* Zr3Sn2Se8 (C2/m): r2SCAN+rVV10 unit cell volume 717.3 Å³, number of formula units Z 2
* InGa2BN4 (R3m): LDA unit cell volume (hexagonal axes) 259.6 Å³, number of atoms in the cell 24, volume per atom 10.82 Å³
* KRbCa₂As₂ (potassium rubidium calcium arsenide) (P4mm): PET-OMAD-S (machine-learned potential) unit cell volume 200.1 Å³, number of formula units Z 1, volume per atom 33.35 Å³
* AgAuTl2O4 (P-6m2): PBEsol unit cell volume 129.3 Å³, number of formula units Z 1
* Ge₃N₅Ti (Pnma): r²SCAN unit cell volume 1113 Å³, number of formula units Z 8
* Co₂O₁₂Si₅ (I-4): r2SCAN+U unit cell volume 519.1 Å³, number of formula units Z 2, volume per atom 13.66 Å³
* rock-salt niobium carbide: PBE unit cell volume (Z = 4) 90.24 Å³
* Mg2GeSiAs4 (I-4): HSEsol unit cell volume 376.8 Å³, number of atoms in the cell 16, volume per atom 23.55 Å³
* Cd2SnSe2Te (C2/m): LDA unit cell volume (12 atoms) 296.0 Å³, volume per atom 24.66 Å³
* SmEr3S6 (P21/m): r²SCAN unit cell volume (Z = 2) 458.0 Å³
* Mn₃Te₄ (manganese telluride) (C2/m): r²SCAN unit cell volume 368.1 Å³, number of atoms in the cell 14
* Nb2TiVO8 (C2/m): PBEsol unit cell volume 261.9 Å³, number of atoms in the cell 24
* ordered Ga₀.₅Al₀.₅As (Pmc2₁): HSE06 unit cell volume 183.0 Å³, number of atoms in the cell 8
* BaSrHf₂O₆ (barium strontium hafnium oxide) (R3): MS0 unit cell volume (hexagonal axes) 460.8 Å³, number of formula units Z 3
* AlAsInSb (R3m): PBE unit cell volume (hexagonal axes) 356.6 Å³, number of formula units Z 3, volume per atom 29.71 Å³
* NiAs-type NbS (P63/mmc): MACE-MPA-0 (machine-learned potential) unit cell volume (4 atoms) 62.92 Å³
* Re₃S₅Te (Cm): HSE06+D3(BJ) unit cell volume 313.9 Å³, number of atoms in the cell 18, volume per atom 17.44 Å³
* PbFCl-type lanthanum fluorosulfide: r2SCAN+D4 unit cell volume 113.6 Å³, number of formula units Z 2
* Na3TcF8 (Pm-3m): r²SCAN unit cell volume (Z = 1) 141.1 Å³, volume per atom 11.76 Å³
* FFeO₃Te (P2₁/c): HSE06 (remark: not the ground state) unit cell volume 324.0 Å³, number of atoms in the cell 24, volume per atom 13.50 Å³
* K₃Pb₂USe₆ (potassium lead uranium selenide) (C2/m): r2SCAN+rVV10 unit cell volume (Z = 2) 729.4 Å³
* VZn2Al (C2/m): r2SCAN+SOC unit cell volume (8 atoms) 109.8 Å³
* Sc₃PdGa₃Ge₂ (scandium palladium gallium germanide) (P-62m): PBEsol unit cell volume (9 atoms) 153.4 Å³, volume per atom 17.04 Å³
* Mg4PdZn2 (R-3m): PBEsol unit cell volume (hexagonal axes, 21 atoms) 382.7 Å³